formula	space group	theory	result
CaSe2O5 (calcium diselenite)	#15	PBEsol	unit-cell volume 507.2 Å³; number of atoms in the cell 32
TiNbSb	I4/mmm	vdW-DF3-opt2	unit cell volume 231.4 Å³; number of formula units Z 4
Cs6H4IBr	#12	r²SCAN	volume of the conventional unit cell (24 atoms) 943.8 Å³; volume per atom 39.33 Å³
Ga2AlN3	P3m1	PBE	cell volume V 68.34 Å³; number of formula units Z 1; volume per atom 11.39 Å³
GeClF	#14	r2SCAN+rVV10	cell volume V 252.5 Å³; number of formula units Z 4; volume per atom 21.04 Å³
Heusler Ru2MnGe	-	HSEsol	unit cell volume (16 atoms) 208.3 Å³
Ga3As2Sb	#119	PW91	cell volume (12 atoms) 309.8 Å³
YRh4Sn3	R-3m	r²SCAN	conventional cell volume (hexagonal axes, 24 atoms) 429.4 Å³